Computed values

GGA-PBEsol predicts that HfZrC [R3m, No. 160] has a K<sub>0</sub> of 137 GPa.
DFT-LDA predicts that SrCo<sub>2</sub>P<sub>2</sub> [I4/mmm, No. 139] (uniaxial strain ε = +0.8% along [001]) has a calculated energy band gap of 0.00 eV.
HSE gives RbY<sub>2</sub>CuS<sub>4</sub> [Cmcm, No. 63] a calculated smallest direct gap of 2.08 eV.
r²SCAN gives ordered Ca<sub>3</sub>W<sub>0.5</sub>Mo<sub>0.5</sub>O<sub>6</sub> [P-1, No. 2] a density of 4.62 g cm⁻³, an energy above the convex hull of competing phases of 8 meV/atom and an atomisation energy per atom of 6.01 eV/atom.
r2SCAN+rVV10 with independent particles and HSE06's gap, at 589 nm predicts that SnC<sub>2</sub>O<sub>4</sub> [C2/c, No. 15] has a refractive-index anisotropy Δn at 589 nm (when below the direct energy gap) of 0.146 and an index of refraction at λ = 589 nm (if hν is below the direct bandgap) of 1.90.
SCAN predicts that PdSb [P6<sub>3</sub>/mmc, No. 194] (wurtzite-type initial configuration) has a density of states N(E) averaged over approximately E<sub>F</sub> ± 0.2 eV of 0.653 states/eV per atom.
SevenNet-l3i5 (machine-learned potential) predicts that TaNbC2 [P-6m2] has an elastic stiffness c44 of 110.4 GPa, a VRH Poisson's ratio of 0.296, a longitudinal sound velocity v<sub>l</sub> (polycrystalline) of 6.760 km s⁻¹, an aggregate shear-wave velocity V<sub>S</sub> of 3.637 km s⁻¹ and a θ<sub>D</sub> from the mean sound velocity of 532.2 K.
r²SCAN gives Rh<sub>4</sub>Si<sub>3</sub>P [R3, No. 146] a cell volume per atom of 12.9 A^3/atom.